DFT results

crystal; space group; system; method; transverse wave speed c_T in a polycrystalline solid [km/s]; Debye characteristic temperature from elastic data [K]
triclinic K2InBiI5Br; #1; -; PET-OMat-S (machine-learned potential); 0.994; 91.74
orthorhombic Pb3HgSTe3; #38; -; DFT-PBEsol; 1.460; 153.1
orthorhombic Mg2Hf2Zn3Cd; #69; -; PET-OMat-S (machine-learned potential); 2.312; 288.5
triclinic MgGaAlSe2TeS; #1; -; PET-MAD-S 1.6 (machine-learned potential); 2.291; 254.7
monoclinic Mg3ZnO2S2; #5; -; MACE-MPA-0 (machine-learned potential); 2.966; 388.1
orthorhombic MgZn4SeTe4; #44; -; DFT-PBEsol; 1.977; 217.7
orthorhombic PNSe; #24; -; DFT (LDA); 2.708; 335.6
TaWMo4RuIr; Pmm2; -; PET-OMat-S (machine-learned potential); 2.688; 357.5
tetragonal MgZnY4Sc2N2; #139; -; HSE12s; 3.757; 449.1
orthorhombic LaInSe2; #31; -; HISS; 2.260; 249.7
triclinic SnGe2SiSeS7; #1; -; PET-OMat-S (machine-learned potential); 1.908; 209.9
La2AsSe; Fmmm; -; PET-OMat-S (machine-learned potential); 2.366; 255.1
orthorhombic AcBr2I; #63; -; DFT-r2SCAN; 1.538; 156.2
hexagonal BaSrRh6Zn4; #191; -; DFT-HSE06; 2.457; 313.0
orthorhombic Mg3Hf3Cu3Zn2In; #44; -; PET-MAD-S 1.6 (machine-learned potential); 2.363; 306.1
orthorhombic IrAlS; #31; -; DFT-PBEsol; 3.041; 400.8
tetragonal Mn3Co4Ga; #141; -; MACE-MPA-0 (machine-learned potential); 3.477; 504.0
trigonal SrZrTeO6; #149; -; DFT-PBEsol; 2.892; 391.8
monoclinic Al3In2NAs3Sb; #8; -; PET-OMAD-S (machine-learned potential); 2.538; 299.0
Ni3PdSi8; Pm-3m; -; PET-OMat-S (machine-learned potential); 2.307; 322.6
AlGaN2; P3m1; 1 + 1 superlattice; vdW-DF-cx; 4.867; 721.0
Co2Si3Ge; Pn-3m; -; PET-OMat-S (machine-learned potential); 3.353; 469.8
orthorhombic Cs2YbBrCl3; #67; -; MACE-MPA-0 (machine-learned potential); 1.450; 141.9
orthorhombic Ba2Cd2Au4ZnAg; #21; -; DFT-PBEsol; 1.147; 134.6